Computed values

Crystal; Space group; Method; Result
TaIr; Pmma; r²SCAN; "unit-cell volume 190.1 Å³; number of formula units Z 6; volume per atom 15.84 Å³"
Fe4Pd2AlBi; R3m; GGA-PBEsol; "cell volume V (hexagonal axes) 339.7 Å³; number of atoms in the cell 24"
Mg3Zn2O5; I4/mmm; r²SCAN; "unit cell volume (20 atoms) 189.5 Å³; volume per atom 9.477 Å³"
W₂V₂Ge₃Si₅; P4mm; HSEsol; "unit cell volume 159.4 Å³; number of atoms in the cell 12"
In₃GaAlN₅; Cm; DFT-LDA; "unit cell volume 265.4 Å³; number of formula units Z 2; volume per atom 13.27 Å³"
CaPb2Se3; Immm; HSE; cell volume (Z = 2) 341.5 Å³
MgZnSeS; P1; PET-MAD-S 1.6 (machine-learned potential); "unit cell volume 178.4 Å³; number of atoms in the cell 8"
InAl3S4; P63mc; PBEsol+D3(BJ); conventional cell volume (16 atoms) 342.9 Å³